At the PBEsol level, Na2SICl3Br2 (space group No. 42) shows a unit cell volume of 1032 Å³ and a number of formula units Z of 4.

According to r²SCAN, the tantalum osmium beryllium silicide Ta3Os3BeSi2 (space group No. 189) has a unit cell volume (9 atoms) of 127.8 Å³.

At the r²SCAN level, the rubidium cadmium zinc arsenide Rb2CdZnAs2 (space group No. 187) shows a cell volume V (6 atoms) of 183.5 Å³ and a volume per atom of 30.58 Å³.

At the r²SCAN level, the lanthanum tungsten carbide La2W2C3 (space group No. 14) shows a unit cell volume (Z = 4) of 458.9 Å³.